LDA predicts that Sn2GePb5 (P3m1) has a unit cell volume (Z = 1) of 283.7 Å³. PBEsol gives Pb3SnTi2O9 (Cmmm, orthorhombic) a cell volume V of 377.4 Å³, a number of formula units Z of 2 and a volume per atom of 12.58 Å³. r2SCAN gives HfSnZr2O6Se2 (Fmm2, orthorhombic) a unit cell volume of 754.9 Å³, a number of atoms in the cell of 48 and a volume per atom of 15.73 Å³. PET-OMat-S+D3(BJ) (machine-learned potential) gives rosiaite-type SrSb2O6 a cell volume (9 atoms) of 132.1 Å³.